Simulation summary

Within SevenNet-l3i5 (machine-learned potential), hexagonal InPdGd in P-62m is found to have a volume of the unit cell (Z = 3) of 203.5 Å³.

tetragonal Bi2CaF8 in I4/mmm was studied in SevenNet-0 (machine-learned potential), where its unit cell volume (22 atoms) equals 355.4 Å³ and its volume per atom equals 16.16 Å³.

Within PET-OMat-S (machine-learned potential), rhombohedral Sn6AgNi in R-3 is found to have a unit cell volume (hexagonal axes) of 593.6 Å³, a number of formula units Z of 3 and a volume per atom of 24.73 Å³.

TlCrS2 in R-3m was studied in r2SCAN+rVV10, where its unit cell volume (hexagonal axes) equals 244.7 Å³ and its number of formula units Z equals 3.

CaSc2PaS6 in R3 was studied in DFT (r2SCAN), where its cell volume V (hexagonal axes) equals 707.4 Å³ and its number of formula units Z equals 3.

hexagonal Co5Cr in P-62m was studied in DFT (r2SCAN) (remark: doubtful), where its cell volume equals 65.82 Å³, its number of formula units Z equals 1 and its volume per atom equals 10.97 Å³.

tetragonal ZrSi5N8 in I-4 was studied in PET-OMat-S (machine-learned potential), where its cell volume (28 atoms) equals 300.8 Å³.

Within PET-OMat-S (machine-learned potential), RbCuMnTe2 in F222 is found to have a unit cell volume of 597.5 Å³ and a number of formula units Z of 4.

Within r2SCAN+rVV10, rhombohedral CdCs4Cl6 in R-3c is found to have a cell volume (hexagonal axes) of 2315 Å³ and a number of formula units Z of 6.

Within r2SCAN+rVV10, monoclinic IrTi2Te6 in C2/m is found to have a unit cell volume (18 atoms) of 488.0 Å³ and a volume per atom of 27.11 Å³.

Within PET-OMat-S (machine-learned potential), Mo2AsP2 in Cm is found to have a unit cell volume of 324.0 Å³ and a number of formula units Z of 4.

CeRhNiSnSb in P4/nmm was studied in PET-OMat-S (machine-learned potential), where its volume of the unit cell equals 203.8 Å³, its number of atoms in the cell equals 10 and its volume per atom equals 20.38 Å³.

monoclinic Ir3RuFe in C2/m was studied in DFT (r2SCAN), where its cell volume V equals 273.8 Å³, its number of formula units Z equals 4 and its volume per atom equals 13.69 Å³.

monoclinic BaGeS3 in P21/c was studied in DFT (r2SCAN), where its conventional cell volume (Z = 8) equals 1097 Å³.

B33 ZrNi in Cmcm was studied in r2SCAN0, where its unit cell volume equals 130.6 Å³ and its number of formula units Z equals 4.

Ir3CuAl6 in P3m1 was studied in DFT (r2SCAN), where its unit cell volume (10 atoms) equals 153.9 Å³.

Within DFT (r2SCAN), trigonal VTaN in P-3m1 is found to have a unit cell volume of 71.62 Å³ and a number of atoms in the cell of 6.

Within DFT-LDA, cubic Li8SO3 in Pm-3m is found to have a unit cell volume of 113.3 Å³ and a number of formula units Z of 1.

Within DFT (r2SCAN), HfMo2O5 in Cc is found to have a unit cell volume of 1838 Å³ and a number of atoms in the cell of 160.

Within DFT (PBEsol), tetragonal Ru2MnNb in P4/mmm is found to have a unit cell volume (Z = 1) of 56.93 Å³.

tetragonal Pt4CaKSi2 in P4/mmm was studied in DFT (r2SCAN), where its unit-cell volume (8 atoms) equals 179.2 Å³.

hexagonal PbF2 in P-62c was studied in DFT (PBE), where its cell volume V equals 304.0 Å³ and its number of atoms in the cell equals 18.

tetragonal Mg5STe4 in I-4m2 was studied in LAK, where its cell volume V equals 637.0 Å³ and its number of formula units Z equals 2.

Within DFT (r2SCAN), tetragonal Tl2KCsS4 in I422 is found to have a volume of the unit cell of 468.6 Å³ and a number of formula units Z of 2.